Crystal, Space group, Functional, Result
ZnPd14Mg, P4/mmm, r²SCAN, mean Bader basin volume V_Bader of Mg 5.2 Å3; mean Bader basin volume V_Bader of Pd 15.8 Å3; mean Bader basin volume V_Bader of Zn 11.1 Å3
C14H10ClN3Pd, C2/c, r²SCAN+rVV10, mean Bader basin volume V_Bader of Pd 17.7 Å3; mean Bader basin volume V_Bader of C 10.4 Å3; mean Bader basin volume V_Bader of N 11.1 Å3; mean Bader basin volume V_Bader of H 6.6 Å3; mean Bader basin volume V_Bader of Cl 34.1 Å3
Zn7Cu2Hf3, R-3m, r²SCAN, mean Bader basin volume V_Bader of Hf 16.4 Å3; mean Bader basin volume V_Bader of Cu 14.4 Å3; mean Bader basin volume V_Bader of Zn 14.9 Å3
GdNi3, R-3m, r²SCAN, mean Bader basin volume V_Bader of Gd 16.2 Å3; mean Bader basin volume V_Bader of Ni 13.6 Å3
C10H10Cl2CuN2, P2_1/c, r²SCAN+rVV10, mean Bader basin volume V_Bader of N 12.1 Å3; mean Bader basin volume V_Bader of H 6.1 Å3; mean Bader basin volume V_Bader of Cu 10.7 Å3; mean Bader basin volume V_Bader of C 11.0 Å3; mean Bader basin volume V_Bader of Cl 29.6 Å3
DyPo, Fm-3m, r²SCAN+rVV10, mean Bader basin volume V_Bader of Dy 19.5 Å3; mean Bader basin volume V_Bader of Po 42.0 Å3
SnFe2Sb2, C2/c, r²SCAN, mean Bader basin volume V_Bader of Fe 13.6 Å3; mean Bader basin volume V_Bader of Sn 24.4 Å3; mean Bader basin volume V_Bader of Sb 26.7 Å3
Ga2RuCoY, I-4m2, r²SCAN, mean Bader basin volume V_Bader of Y 15.6 Å3; mean Bader basin volume V_Bader of Co 15.5 Å3; mean Bader basin volume V_Bader of Ru 20.7 Å3; mean Bader basin volume V_Bader of Ga 16.6 Å3
SBr4 (sulfur tetrabromide), Ama2, r²SCAN+rVV10, mean Bader basin volume V_Bader of S 20.6 Å3; mean Bader basin volume V_Bader of Br 33.3 Å3
V4CrNiO12, P1, r²SCAN+U, mean Bader basin volume V_Bader of Ni 9.1 Å3; mean Bader basin volume V_Bader of Cr 7.8 Å3; mean Bader basin volume V_Bader of V 7.6 Å3; mean Bader basin volume V_Bader of O 15.3 Å3
LiZrSe2, P-3m1, r²SCAN, mean Bader basin volume V_Bader of Li 3.7 Å3; mean Bader basin volume V_Bader of Zr 14.3 Å3; mean Bader basin volume V_Bader of Se 31.5 Å3
Ta2NbRuPt2, Pmma, r²SCAN, mean Bader basin volume V_Bader of Ta 13.4 Å3; mean Bader basin volume V_Bader of Nb 13.5 Å3; mean Bader basin volume V_Bader of Ru 17.4 Å3; mean Bader basin volume V_Bader of Pt 19.6 Å3
Tl8TeI3Cl3, R-3m, r²SCAN+rVV10, mean Bader basin volume V_Bader of Tl 35.0 Å3; mean Bader basin volume V_Bader of Te 45.9 Å3; mean Bader basin volume V_Bader of I 48.2 Å3; mean Bader basin volume V_Bader of Cl 31.1 Å3
hohmannite (Fe2O(SO4)2·8H2O), P-1, r²SCAN+U+rVV10, mean Bader basin volume V_Bader of Fe 7.6 Å3; mean Bader basin volume V_Bader of H 1.8 Å3; mean Bader basin volume V_Bader of S 3.5 Å3; mean Bader basin volume V_Bader of O 16.2 Å3
CaSrSi, Pnma, r²SCAN, mean Bader basin volume V_Bader of Sr 22.9 Å3; mean Bader basin volume V_Bader of Ca 16.2 Å3; mean Bader basin volume V_Bader of Si 51.7 Å3
Ga2Mg3Ba, Immm, r²SCAN, mean Bader basin volume V_Bader of Ba 30.2 Å3; mean Bader basin volume V_Bader of Mg 8.8 Å3; mean Bader basin volume V_Bader of Ga 45.6 Å3
La2In3Ga, Fmmm, r²SCAN, mean Bader basin volume V_Bader of La 26.0 Å3; mean Bader basin volume V_Bader of In 30.5 Å3; mean Bader basin volume V_Bader of Ga 26.1 Å3
AgLi2P2O7, C2/c, r²SCAN, mean Bader basin volume V_Bader of Li 3.2 Å3; mean Bader basin volume V_Bader of Ag 18.6 Å3; mean Bader basin volume V_Bader of P 2.9 Å3; mean Bader basin volume V_Bader of O 17.4 Å3
Co2La3, R-3c, r²SCAN, mean Bader basin volume V_Bader of La 28.7 Å3; mean Bader basin volume V_Bader of Co 23.9 Å3
GaNi3LaB, P6/mmm, r²SCAN, mean Bader basin volume V_Bader of La 19.8 Å3; mean Bader basin volume V_Bader of Ni 13.0 Å3; mean Bader basin volume V_Bader of Ga 14.9 Å3; mean Bader basin volume V_Bader of B 8.2 Å3
FeCm4OS6, P6_3mc, r²SCAN, mean Bader basin volume V_Bader of Fe 11.3 Å3; average Bader volume of Cm 18.5 Å3; mean Bader basin volume V_Bader of O 12.2 Å3; mean Bader basin volume V_Bader of S 24.5 Å3
Sr3Mg2In4, C2/m, r²SCAN, mean Bader basin volume V_Bader of Sr 22.3 Å3; mean Bader basin volume V_Bader of Mg 11.9 Å3; mean Bader basin volume V_Bader of In 47.2 Å3
Pt2EuCa3Si6, P6/mmm, r²SCAN, mean Bader basin volume V_Bader of Ca 13.5 Å3; mean Bader basin volume V_Bader of Eu 19.3 Å3; mean Bader basin volume V_Bader of Pt 30.2 Å3; mean Bader basin volume V_Bader of Si 21.3 Å3
Ag5Au2Zn4, C2/m, r²SCAN, mean Bader basin volume V_Bader of Ag 17.0 Å3; mean Bader basin volume V_Bader of Au 20.2 Å3; mean Bader basin volume V_Bader of Zn 12.9 Å3
K2Hg7, P-3m1, r²SCAN, mean Bader basin volume V_Bader of K 21.9 Å3; mean Bader basin volume V_Bader of Hg 31.6 Å3
Ag3LaCl6, R-3, r²SCAN+rVV10, mean Bader basin volume V_Bader of Ag 19.2 Å3; mean Bader basin volume V_Bader of La 20.9 Å3; mean Bader basin volume V_Bader of Cl 29.8 Å3
orthorhombic perovskite calcium iridate, -, r²SCAN, mean Bader basin volume V_Bader of Ca 10.8 Å3; mean Bader basin volume V_Bader of Ir 12.3 Å3; mean Bader basin volume V_Bader of O 11.3 Å3
Na4OIBr, I4mm, r²SCAN, mean Bader basin volume V_Bader of Na 9.7 Å3; mean Bader basin volume V_Bader of O 21.6 Å3; mean Bader basin volume V_Bader of I 54.1 Å3; mean Bader basin volume V_Bader of Br 46.6 Å3
SnS, Cmcm, r²SCAN+rVV10, mean Bader basin volume V_Bader of Sn 30.5 Å3; mean Bader basin volume V_Bader of S 29.4 Å3
FeNiAs4, P2/m, r²SCAN, mean Bader basin volume V_Bader of Fe 10.8 Å3; mean Bader basin volume V_Bader of Ni 11.4 Å3; mean Bader basin volume V_Bader of As 18.1 Å3
LaTaRu2, P4/mmm, r²SCAN, mean Bader basin volume V_Bader of La 20.4 Å3; mean Bader basin volume V_Bader of Ta 13.3 Å3; mean Bader basin volume V_Bader of Ru 20.5 Å3
Zn2CuCs3F9, C2/m, r²SCAN+U, mean Bader basin volume V_Bader of Cs 28.7 Å3; mean Bader basin volume V_Bader of Cu 9.4 Å3; mean Bader basin volume V_Bader of Zn 9.7 Å3; mean Bader basin volume V_Bader of F 13.5 Å3